Simulation summary

Au3La3SbP2H3 (space group R3)
functional: HSEsol
theoretical E_g: 0.45 eV

ordered Ge0.375Si0.625 (space group R3m)
functional: LDA
theoretical E_g: 0.47 eV

Pd2NiSn4 (space group R-3m), (10-11) surface, 3.6 Å film
functional: PBEsol
theoretical E_g: 0.00 eV

MnV2 (space group P-3m1)
functional: r²SCAN
theoretical E_g: 0.00 eV

GaIrTiBa (space group F-43m)
functional: TM
theoretical E_g: 0.00 eV

C4H10TeS2Br4 (space group P1)
functional: HSE06
theoretical E_g: 2.93 eV

AlLaGe2(001) surface (space group Cmcm), 11.8 Å thick film
functional: HSE06
theoretical E_g: 0.00 eV

MgPbZn2Se4 (space group I-42m), on the lattice of MgCdZn2Se4
functional: HSE06
theoretical E_g: 1.68 eV

Na2SiMoN4 (space group I-4), +4.5% (001) biaxial strain
functional: HSE06
theoretical E_g: 3.44 eV

Ba4AgCuO6 (space group Cmcm)
functional: r²SCAN+U
theoretical E_g: 1.32 eV

ZrSi3C2Ge2 (space group Cm), at 1.5 GPa
functional: LDA
theoretical E_g: 0.00 eV

MoTi (space group Pm-3m)
functional: r²SCAN+rVV10
theoretical E_g: 0.00 eV

CrZr4N5 (space group R-3m)
functional: PBEsol+DMFT
theoretical E_g: 0.00 eV

ZrAu2Te3 (space group P21/m)
functional: HSE06
theoretical E_g: 0.00 eV

LaCeGeI2 (space group P3m1)
functional: HSE06
theoretical E_g: 0.66 eV

AuAgAs2Te2 (space group P-1)
functional: HSE06
theoretical E_g: 0.52 eV

C18H4F10N2O (space group P1)
functional: r²SCAN+rVV10
theoretical E_g: 1.83 eV

Al2AsSbO8 (space group Cmmm)
functional: r²SCAN
theoretical E_g: 2.47 eV

AgHoTe2(100) surface (space group P-421m), 3.5 Å thick film
functional: PBEsol
theoretical E_g: 0.00 eV

TaGaSr2O6 (space group I4/m)
functional: HSE06
theoretical E_g: 5.69 eV

ζ′-SnAu5, +3% (0001) biaxial strain
functional: PBEsol
theoretical E_g: 0.00 eV
expt.: unstrained SnAu5 (R32): band gap = 0 eV (a metal, no gap)

siliceous ferrierite (SiO2) (space group Immm)
functional: HSE06
theoretical E_g: 7.48 eV
expt.: SiO2 (quartz, P3121): band gap = 9.0 eV (approximate)

Al2KBr8 (space group P-1)
functional: HSE06
theoretical E_g: 1.62 eV

SiP2O7 (space group P21)
functional: r²SCAN
theoretical E_g: 6.75 eV